First-principles data

Task: estimate the spin-polarised G0W0@r2SCAN (with r2SCAN+U's spin-orbit coupling added) result for orthorhombic CuSiO3 (copper(II) metasilicate) (space group Pmma).
Answer: splitting of the conduction edge between the spins by G0W0 from r2SCAN with spin-orbit coupling 0.00 eV, band gap by G0W0 from r2SCAN with spin-orbit coupling 4.79 eV and margin from the conduction edge up to the lowest empty d level by G0W0 from r2SCAN with spin-orbit coupling 0.00 eV